When Mg3MoO6 (R-3) is calculated with HSE06, the calculated band gap is 3.95 eV. We ran r2SCAN shifted to the HSE06 gap on the lithium copper selenide Li5CuSe3 (C2/c, #15) and found that its refractive index n (λ → ∞) is 2.18, its ion-clamped dielectric constant is 4.76, its optical constant n at 589 nm is 2.29, its Δn (long-wavelength limit) is 0.045, its double refraction for 589 nm light is 0.081 and its Abbe number is 13. We ran r2SCAN+rVV10 on SrS (100) on a BaZrO3 (100) substrate, lattice match 2 and found that its work of separation W_sep is 0.656 J m-2, its shortest interatomic distance across the interface is 2.66 Å and its interface dipole barrier is -0.0716 eV. When the (310) surface of Ta4W (I4/m) is calculated with PBEsol, the specific surface energy is 2.82 J m-2. We ran r²SCAN on Ti6AuAl5 (P2/m) and found that its volume scaling exponent of the magnetic moment is 1.58 and its B is 121 GPa. We ran HSE06 on calcium zirconium oxide (Cmcm, #63) and found that its formation energy from the elements is -3.36 eV atom⁻¹. Experimentally, CaZrO3 (perovskite, Pnma) has a formation enthalpy of -1766.9 kJ/mol (298.15 K). We ran r2SCAN+DMFT at 600 K with a fixed double counting on Mo3MnIr12 (P-6m2) (double counting: fixed, bands: r2scan, kelvin: 600) and found that its magnetic-ion contribution to the states at the poorer edge of the DMFT gap (0 if there is no gap or a wide band sets it) is 0.00 %. When the Li-Au-In compound Li2AuIn (F-43m, #216) is calculated with r²SCAN, the formation energy from the elements is -0.52 eV atom⁻¹. We ran r2SCAN+rVV10 shifted to the HSE06 gap on PdF2 (P21/c) and found that its refractive index along a* (λ = 589 nm) is 2.03, its refractive index n_b at 589 nm is 2.07 and its refractive index along the c axis at 589 nm is 2.39. When Mn3Pd (P-4m2) is calculated with MACE-MPA-0 (machine-learned potential) (remark: doubtful), the bulk modulus K is 99 GPa. When p-type transport in olivine-type YNaGeO4 is calculated with r2SCAN + spin-orbit coupling, the absolute Seebeck coefficient S(T = 600 K) at doping level N = 1e+18 cm⁻³ is 762 μV/K, the absolute Seebeck coefficient S(T = 600 K) at doping level N = 1e+19 cm⁻³ is 563 μV/K, the absolute Seebeck coefficient S(T = 600 K) at doping level N = 1e+20 cm⁻³ is 365 μV/K and the absolute Seebeck coefficient S(T = 600 K) at doping level N = 1e+21 cm⁻³ is 169 μV/K. When the Pd-Ni-Cu-In compound PdNi4Cu4In3 (P3m1, #156) (9 GPa) is calculated with r2SCAN+rVV10, the atomic volume is 12.7 Å³ per atom. We ran r²SCAN on the potassium silver chloride KAg2Cl3 (Immm, #71) and found that its atomic volume is 25.4 Å³ per atom. When CaCu2Zn10 (Fmmm) is calculated with r²SCAN, the Im ε_inter at ħω = 0.5 eV is 150, the Im ε_inter at ħω = 0.75 eV is 74, the Im ε_inter at ħω = 1 eV is 49, the Im ε_inter at ħω = 1.25 eV is 29, the Im ε_inter at ħω = 1.5 eV is 24 and the Im ε_inter at ħω = 2 eV is 21. We ran r2SCAN+rVV10 with HSE06 band edges on a N atom occupying a Te lattice site (NTe) in Ag2GeTe2S (Cmc2_1, #36) and found that its transition level ε(0/-) measured from the VBM is 0.05 eV and its transition level ε(0/-) measured down from the CBM is 0.63 eV. We ran r²SCAN on Sr3AlN3 (P21/c) and found that its average Bader volume per Sr atom is 18.0 Å^3, its average Bader volume per Al atom is 4.2 Å^3 and its average Bader volume per N atom is 20.3 Å^3.